DFT results

| compound | space group | case | functional | result |
|---|---|---|---|---|
| SrZn2Ga2 | I4/mmm, No. 139 | - | r2SCAN | plasma frequency 6.56 eV; rms Fermi velocity 9.60 ×10⁵ m/s; resistivity times mean free path 11.4 ×10⁻¹⁶ Ω m²; lowest plasma frequency 5.61 eV; highest plasma frequency 6.99 eV; resistivity times mean free path along best axis 10.1 ×10⁻¹⁶ Ω m² |
| Y2Ir3GaSi4 | C222 | Al substituting for Si (site 3 of 3), 1 in 12 | r2SCAN+rVV10 | density of states within about 0.4 eV of the Fermi level 0.438 states/eV per atom |